Calculated properties

Task: estimate the DFT (r2SCAN) result for half-Heusler LiCdAs.
Answer: Fröhlich coupling constant α<sub>h</sub> 0.45 and electron polaron coupling constant α 0.15